Calculated properties

## Al1 Ba2 Ga4 Zn3 (P-4m2, #115)
DFT (r2SCAN) results
electrons per atom (filled shells, Ba 5p): 5.9
band centre from the Fermi level (filled shells, Ba 5p): -13.30 eV
electrons per atom (filled shells, Zn 3d): 10
band centre from the Fermi level (filled shells, Zn 3d): -7.33 eV
electrons per atom (filled shells, Ga 4s): 1.4
band centre from the Fermi level (filled shells, Ga 4s): -5.97 eV

## C6H8O4Zn (P-1, #2)
r2SCAN+rVV10 results
electrons per atom (filled shells, O 2p): 4.8
band centre from the valence band top (filled shells, O 2p): -3.03 eV

## Bi2 Pd8 Sb1 (Immm, #71)
DFT (r2SCAN) results
electrons per atom (filled shells, Sb 5s): 1.6
band centre from the Fermi level (filled shells, Sb 5s): -10.30 eV
electrons per atom (filled shells, Sb 5p): 3.2
band centre from the Fermi level (filled shells, Sb 5p): -4.73 eV

## Ag1 Ga2 Pd1 Sr1 (I-4m2, #119)
DFT (r2SCAN) results
electrons per atom (filled shells, Pd 4d): 9.4
band centre from the Fermi level (filled shells, Pd 4d): -3.08 eV
electrons per atom (filled shells, Ag 4d): 9.7
band centre from the Fermi level (filled shells, Ag 4d): -5.37 eV
electrons per atom (filled shells, Ga 4s): 1.4
band centre from the Fermi level (filled shells, Ga 4s): -6.47 eV

## Sc8P4Se3 (C2/m)
DFT (r2SCAN) results
electrons per atom (filled shells, Sc 3d): 1.9
band centre from the Fermi level (filled shells, Sc 3d): -2.91 eV
electrons per atom (filled shells, P 3p): 4.1
band centre from the Fermi level (filled shells, P 3p): -3.37 eV
electrons per atom (filled shells, Se 4p): 4.7
band centre from the Fermi level (filled shells, Se 4p): -4.99 eV

## CuFe2Ti3(PO4)6 (P1)
r2SCAN+U results
electrons per atom (filled shells, Cu 3d): 9.1
band centre from the valence band top (filled shells, Cu 3d): -2.24 eV
electrons per atom (filled shells, Fe 3d): 6.1
band centre from the valence band top (filled shells, Fe 3d): -3.83 eV
electrons per atom (filled shells, Ti 3d): 1.9
band centre from the valence band top (filled shells, Ti 3d): -5.68 eV

## Ag2 Bi1 Se4 Y1 (P2/m, #10)
DFT (r2SCAN) results
electrons per atom (filled shells, Se 4p): 4.8
band centre from the valence band top (filled shells, Se 4p): -2.89 eV

## Bi1 Br6 Mg1 Tl1 (P-31c, #163)
r2SCAN+rVV10 results
electrons per atom (filled shells, Br 4p): 5.5
band centre from the valence band top (filled shells, Br 4p): -1.87 eV

## Ge1 Te4 Y2 (C2/m, #12)
r2SCAN+rVV10 results
electrons per atom (filled shells, Y 4d): 1.9
electrons per atom (filled shells, Ge 4s): 1.9
band centre from the valence band top (filled shells, Ge 4s): -6.85 eV
electrons per atom (filled shells, Ge 4p): 2.0
electrons per atom (filled shells, Te 5s): 1.7
band centre from the valence band top (filled shells, Te 5s): -10.55 eV

## C10H8N2S (P-1, #2)
r2SCAN+rVV10 results
electrons per atom (filled shells, S 3p): 3.9
band centre from the valence band top (filled shells, S 3p): -2.93 eV

## Hf3 Zn1 (Pm-3m, #221)
DFT (r2SCAN) results
electrons per atom (filled shells, Hf 5d): 3.3
band centre from the Fermi level (filled shells, Hf 5d): -1.55 eV
electrons per atom (filled shells, Zn 3d): 9.9
band centre from the Fermi level (filled shells, Zn 3d): -6.87 eV

## B4 Ba3 H12 O3 (Cmc21, #36)
DFT (r2SCAN) results
electrons per atom (filled shells, O 2p): 5.2
band centre from the valence band top (filled shells, O 2p): -1.98 eV

## Al1 Cu2 In1 Te4 (I-4, #82)
r2SCAN+rVV10 results
electrons per atom (filled shells, Cu 3d): 9.8
band centre from the valence band top (filled shells, Cu 3d): -2.17 eV
electrons per atom (filled shells, In 5s): 1.2
band centre from the valence band top (filled shells, In 5s): -6.43 eV
electrons per atom (filled shells, In 5p): 1.7
electrons per atom (filled shells, Al 3p): 1.8

## Cl5 Hg1 Mo1 (P-1, #2)
r2SCAN+U+rVV10 results
electrons per atom (filled shells, Hg 5d): 9.9
band centre from the valence band top (filled shells, Hg 5d): -5.31 eV
electrons per atom (filled shells, Mo 4d): 4.5
band centre from the valence band top (filled shells, Mo 4d): -2.73 eV
electrons per atom (filled shells, Cl 3p): 5.4
band centre from the valence band top (filled shells, Cl 3p): -2.10 eV

## Au6 Ba2 Ga1 (P-3m1, #164)
DFT (r2SCAN) results
electrons per atom (filled shells, Ga 4p): 2.5
band centre from the Fermi level (filled shells, Ga 4p): -3.05 eV

## YCuSnSe3 (Cmcm)
DFT (r2SCAN) results
electrons per atom (filled shells, Y 4d): 1.9
electrons per atom (filled shells, Cu 3d): 9.7
band centre from the valence band top (filled shells, Cu 3d): -2.04 eV
electrons per atom (filled shells, Sn 5s): 1.9
band centre from the valence band top (filled shells, Sn 5s): -5.99 eV
electrons per atom (filled shells, Sn 5p): 1.5

## Ca2 In8 Ir1 (P4/mmm, #123)
DFT (r2SCAN) results
electrons per atom (filled shells, Ir 5d): 8.2
band centre from the Fermi level (filled shells, Ir 5d): -2.56 eV
electrons per atom (filled shells, In 5s): 1.2
band centre from the Fermi level (filled shells, In 5s): -5.42 eV
electrons per atom (filled shells, In 5p): 2.1
band centre from the Fermi level (filled shells, In 5p): -3.01 eV

## La6 Pd5 Pt1 (Immm, #71)
DFT (r2SCAN) results
electrons per atom (filled shells, Pt 5d): 8.9
band centre from the Fermi level (filled shells, Pt 5d): -3.52 eV

## Ce1 In2 Ru1 (Cmcm, #63)
DFT (r2SCAN) results
electrons per atom (filled shells, Ce 5d): 2.4
band centre from the Fermi level (filled shells, Ce 5d): -3.05 eV
electrons per atom (filled shells, Ce 4f): 1.2
band centre from the Fermi level (filled shells, Ce 4f): -1.65 eV
electrons per atom (filled shells, Ru 4d): 7.3
band centre from the Fermi level (filled shells, Ru 4d): -2.77 eV

## Cu4 Hf1 Ni1 (F-43m, #216)
DFT (r2SCAN) results
electrons per atom (filled shells, Hf 5d): 3.3
band centre from the Fermi level (filled shells, Hf 5d): -2.66 eV
electrons per atom (filled shells, Ni 3d): 8.9
band centre from the Fermi level (filled shells, Ni 3d): -1.33 eV
electrons per atom (filled shells, Cu 3d): 9.7
band centre from the Fermi level (filled shells, Cu 3d): -3.38 eV

## Ga5 Hf1 Mn1 (P4/mmm, #123)
DFT (r2SCAN) results
electrons per atom (filled shells, Ga 4p): 2.1
band centre from the Fermi level (filled shells, Ga 4p): -4.00 eV

## Ca2SiF8 (C2/m)
DFT (r2SCAN) results
electrons per atom (filled shells, Si 3p): 0.6
band centre from the valence band top (filled shells, Si 3p): -4.83 eV
electrons per atom (filled shells, F 2p): 5.7
band centre from the valence band top (filled shells, F 2p): -2.04 eV

## SrLa2Ir (R-3m)
DFT (r2SCAN) results
electrons per atom (filled shells, La 5d): 2.1
band centre from the Fermi level (filled shells, La 5d): -2.14 eV
electrons per atom (filled shells, La 4f): 0.2
band centre from the Fermi level (filled shells, La 4f): -2.43 eV
electrons per atom (filled shells, Ir 5d): 8.0
band centre from the Fermi level (filled shells, Ir 5d): -2.84 eV

## Cu1 Hg1 O5 Pu1 (C2/c, #15)
r2SCAN+U results
electrons per atom (filled shells, Pu 5f): 4.8
band centre from the valence band top (filled shells, Pu 5f): -1.96 eV
electrons per atom (filled shells, O 2p): 4.7
band centre from the valence band top (filled shells, O 2p): -3.09 eV

## PdPtGa2 (P21)
DFT (r2SCAN) results
electrons per atom (filled shells, Ga 4p): 2.1
band centre from the Fermi level (filled shells, Ga 4p): -4.33 eV

## F1 O4 Th1 V1 (C2/m, #12)
DFT (r2SCAN) results
electrons per atom (filled shells, O 2p): 4.7
band centre from the valence band top (filled shells, O 2p): -1.96 eV
electrons per atom (filled shells, F 2p): 5.5
band centre from the valence band top (filled shells, F 2p): -2.88 eV

## Br8 Fe1 Li6 (I4/mmm, #139)
r2SCAN+U results
electrons per atom (filled shells, Fe 3d): 6.2
band centre from the valence band top (filled shells, Fe 3d): -3.40 eV
electrons per atom (filled shells, Br 4p): 5.7
band centre from the valence band top (filled shells, Br 4p): -1.88 eV